{"compound": "Mn3Fe2Ir2Ga", "space_group": "P-4m2", "method": "r²SCAN", "magnetic polarization (J = μ_0M) from r2SCAN [T]": 0.25, "magnetic anisotropy field μ₀H_K calculated self-consistently with r²SCAN [T]": 81.0, "upper bound on (BH)_max from self-consistent r2SCAN [kJ/m³]": 13, "hardness parameter κ from self-consistent r2SCAN calculations": 12.65}
{"compound": "Fe6Si2B", "space_group": "P-62m", "method": "r²SCAN", "magnetic polarization (J = μ_0M) from r2SCAN [T]": 1.61}